DFT results

r2SCAN + SOC predicts that mobile holes (h⁺) in GaAl₂Te₃ (space group #12) has a highest power factor over relaxation time (300 K) of 7.2 ×10¹⁰ W/(m K² s), a highest power factor over relaxation time (600 K) of 16 ×10¹⁰ W/(m K² s) and a highest power factor over relaxation time (900 K) of 25 ×10¹⁰ W/(m K² s). r2SCAN + SOC gives electron transport in PtGeSe₄ (space group #12) (remark: The undoped crystal's own electrons and holes change the coefficient by 10 μV/K or more up to 10¹⁸ per cm³ at 600 K and up to 10¹⁹ at 900 K, and the second set's often at heavier doping and lower temperature too. Those values, of which some even have their sign reversed, hang on the gap, and on giving electrons and holes the same relaxation time. r2SCAN usually makes a gap too narrow. HSE06 gives these bands a gap of 0.94 eV) a highest power factor over relaxation time (300 K) of 28 ×10¹⁰ W/(m K² s), a highest power factor over relaxation time (600 K) of 61 ×10¹⁰ W/(m K² s) and a highest power factor over relaxation time (900 K) of 77 ×10¹⁰ W/(m K² s). r2SCAN + SOC gives electron transport in AgAuS (space group #11) (remark: The undoped crystal's own electrons and holes change the coefficient by 10 μV/K or more up to 10¹⁸ per cm³ at 600 K and up to 10¹⁹ at 900 K, and the second set's often at heavier doping and lower temperature too. Those values hang on the gap, and on giving electrons and holes the same relaxation time. r2SCAN usually makes a gap too narrow. HSE06 gives these bands a gap of 0.75 eV) a highest power factor over relaxation time (300 K) of 2.4 ×10¹⁰ W/(m K² s), a highest power factor over relaxation time (600 K) of 6.5 ×10¹⁰ W/(m K² s) and a highest power factor over relaxation time (900 K) of 12 ×10¹⁰ W/(m K² s). HSE06 + SOC gives holes in Mg2SnO4 (space group Pbam) a highest power factor over relaxation time (300 K) of 28 ×10¹⁰ W/(m K² s), a highest power factor over relaxation time (600 K) of 58 ×10¹⁰ W/(m K² s) and a highest power factor over relaxation time (900 K) of 69 ×10¹⁰ W/(m K² s). r2SCAN + SOC predicts that mobile holes (h⁺) in CaBi₄O₉ (space group #13) (remark: The undoped crystal's own electrons and holes change the coefficient by 10 μV/K or more up to 10¹⁸ per cm³ at 900 K, and the second set's often at heavier doping and lower temperature too. Those values hang on the gap, and on giving electrons and holes the same relaxation time. r2SCAN usually makes a gap too narrow. HSE06 gives these bands a gap of 2.13 eV) has a highest power factor over relaxation time (300 K) of 10 ×10¹⁰ W/(m K² s), a highest power factor over relaxation time (600 K) of 17 ×10¹⁰ W/(m K² s) and a highest power factor over relaxation time (900 K) of 20 ×10¹⁰ W/(m K² s). r2SCAN + SOC predicts that electron transport in Sr₂AuN (space group #63) (remark: The undoped crystal's own electrons and holes change the coefficient by 10 μV/K or more up to 10²⁰ per cm³ at 300 K, up to 10²⁰ at 600 K and up to 10²⁰ at 900 K, and the second set's often at heavier doping and lower temperature too. Those values hang on the gap, and on giving electrons and holes the same relaxation time. r2SCAN can close a real gap) has a highest power factor over relaxation time (300 K) of 21 ×10¹⁰ W/(m K² s), a highest power factor over relaxation time (600 K) of 21 ×10¹⁰ W/(m K² s) and a highest power factor over relaxation time (900 K) of 21 ×10¹⁰ W/(m K² s). HSE06 + SOC predicts that electron transport in La₂Si₃O₉ (space group #176) has a highest power factor over relaxation time (300 K) of 3.3 ×10¹⁰ W/(m K² s), a highest power factor over relaxation time (600 K) of 6.0 ×10¹⁰ W/(m K² s) and a highest power factor over relaxation time (900 K) of 6.0 ×10¹⁰ W/(m K² s). HSE06 + SOC gives holes in InSiTe3 (space group P-31m) a highest power factor over relaxation time (with a coefficient of at least 100 microvolt per K, 300 K) of 8.1 ×10¹⁰ W/(m K² s). HSE06 + SOC gives electron transport in pyrargyrite (Ag₃SbS₃) (space group #161) a highest power factor over relaxation time (with a coefficient of at least 100 microvolt per K, 300 K) of 9.5 ×10¹⁰ W/(m K² s). HSE06 + SOC gives mobile holes (h⁺) in Sr₇Sn(BO₃)₆ (space group #148) (remark: The holes are so heavy that they may hop rather than move in bands, which the calculation assumes) a highest power factor over relaxation time (300 K) of 4.9 ×10¹⁰ W/(m K² s), a highest power factor over relaxation time (600 K) of 6.1 ×10¹⁰ W/(m K² s) and a highest power factor over relaxation time (900 K) of 6.0 ×10¹⁰ W/(m K² s). HSE06 + SOC predicts that electrons in K2Se2 (space group P-62m) has a highest power factor over relaxation time (with a coefficient of at least 100 microvolt per K, 300 K) of 15 ×10¹⁰ W/(m K² s). HSE06 + SOC predicts that mobile holes (h⁺) in LiSrB₃S₆ (space group #9) has a highest power factor over relaxation time (300 K) of 8.2 ×10¹⁰ W/(m K² s), a highest power factor over relaxation time (600 K) of 9.2 ×10¹⁰ W/(m K² s) and a highest power factor over relaxation time (900 K) of 9.3 ×10¹⁰ W/(m K² s).